According to HSE06 hybrid DFT, the (100) surface plane of monoclinic K2CoCl4 [P2_1/c] (K termination above Cl, from the bulk band edges) has a conduction band minimum below the vacuum level of 1.82 eV.
At the HSE06 hybrid DFT level, the (100) surface plane of monoclinic Cu2WO5 [C2/m] (2 O termination above Cu, from the bulk band edges) shows a conduction band minimum below the vacuum level of 3.89 eV.